Computed values

| formula | space group | theory | unit cell volume (9 atoms) [Å³] |
|---|---|---|---|
| Ta2Ti3VC3 (tantalum titanium vanadium carbide) | P3m1, No. 156 | r2SCAN+D3(BJ) | 115.1 |